BaIn3Bi3 in R-3 by r²SCAN+rVV10 => energy above hull 70 meV/atom, cohesive energy 2.87 eV/atom, states at Fermi level 0.27 per eV per atom, unenhanced Sommerfeld coefficient 4.48 mJ/(mol K²), density 7.36 g/cm³, formation energy with spin-orbit coupling -0.315 eV/atom
Nb4Ni2In5 in P2/m by r2SCAN meta-GGA => energy above hull 101 meV/atom, cohesive energy 4.36 eV/atom, states at Fermi level 0.47 per eV per atom, unenhanced Sommerfeld coefficient 12.2 mJ/(mol K²), density 8.78 g/cm³
Ca2AgAu2 in P4/mbm by r2SCAN meta-GGA => energy above hull 22 meV/atom, cohesive energy 3.44 eV/atom, states at Fermi level 0.32 per eV per atom, unenhanced Sommerfeld coefficient 3.80 mJ/(mol K²), density 8.18 g/cm³, formation energy with spin-orbit coupling -0.666 eV/atom
YAu2Ga in R-3m by r2SCAN meta-GGA => energy above hull 77 meV/atom, cohesive energy 4.14 eV/atom, states at Fermi level 0.38 per eV per atom, unenhanced Sommerfeld coefficient 3.56 mJ/(mol K²), density 11.42 g/cm³, formation energy with spin-orbit coupling -0.698 eV/atom